Computed values

AuBiO2 in P21/m, #11; DFT-r2SCAN; unit-cell volume (8 atoms) 140.2 Å³
Ga3Al5As8 in R3m; DFT-r2SCAN; unit-cell volume (hexagonal axes, 48 atoms) 1096 Å³
Y3FeGa5 in P-62m; DFT-PBEsol; unit-cell volume 168.4 Å³; number of atoms in the cell 9; volume per atom 18.71 Å³
Cs2FBr in R-3m, #166; DFT-r2SCAN; unit-cell volume (hexagonal axes) 436.0 Å³; number of atoms in the cell 12; volume per atom 36.34 Å³
Ca2IrZnC in P4/mmm; HSEsol; unit-cell volume 97.46 Å³; number of formula units Z 1
SnCdPb6S8 in P2/m, #10; DFT-r2SCAN; unit-cell volume (16 atoms) 409.6 Å³; volume per atom 25.60 Å³
TaTiB2 in I41md, #109; DFT-r2SCAN; unit-cell volume 173.9 Å³; number of formula units Z 4
HgCu2GeS4 in Fmm2, #42; DFT-HSE06; unit-cell volume 646.5 Å³; number of atoms in the cell 32; volume per atom 20.20 Å³